Calculated properties

Calculations on rock-salt AgBr (space group Fm-3m) with RPBE yield a conventional cell volume of 215.4 Å³ and a number of atoms in the cell of 8. Calculations on Zn5Ca (space group P6/mmm, No. 191) with PBEsol+D3(BJ) yield a conventional cell volume of 95.79 Å³ and a number of formula units Z of 1. Calculations on Ga2Co3V2 (space group R-3m, No. 166) with r²SCAN yield a conventional cell volume (hexagonal axes) of 268.2 Å³, a number of atoms in the cell of 21 and a volume per atom of 12.77 Å³. Calculations on SnZrSrBaO6 (space group P42/mmc, No. 131) with rigid-ion Morse (force field) yield a conventional cell volume of 283.1 Å³ and a number of formula units Z of 2. Calculations on ZnPb3S4 (space group P4/mmm, No. 123) with MS-B86bl yield a conventional cell volume of 200.6 Å³ and a number of atoms in the cell of 8. Calculations on tetragonal platinum(II) sulfide with revTPSS yield a conventional cell volume of 74.36 Å³ and a number of atoms in the cell of 4. With r²SCAN, we obtain for Ag2MgBa (space group R-3m, No. 166) a conventional cell volume (hexagonal axes) of 343.6 Å³, a number of atoms in the cell of 12 and a volume per atom of 28.63 Å³. Calculations on NiAlBO4 (space group Imma) with r2SCAN+U yield a conventional cell volume of 219.5 Å³ and a number of atoms in the cell of 28. With HSE, we obtain for Sc3Se2S (space group Cmcm) a conventional cell volume (24 atoms) of 469.4 Å³ and a volume per atom of 19.56 Å³. With GGA-PBEsol, we obtain for PdPtSi2 (space group P21/m, No. 11) a conventional cell volume (Z = 2) of 117.8 Å³. With rigid-ion Morse (force field), we obtain for CaGe4O9 (space group C2, No. 5) a conventional cell volume (Z = 2) of 358.3 Å³. Calculations on LiCsCl2 (space group P4/nmm, No. 129) with revPBE+D3(BJ) yield a conventional cell volume (8 atoms) of 231.0 Å³.